DFT results

Formula; Theory; Remark; Calculated bandgap with tail states [eV]
a-Si–Ta–O (30.3 at.% Si, 2.6 at.% Ta and 67.1 at.% O); hybrid DFT (HSE06); a learned potential made the glass; 6.054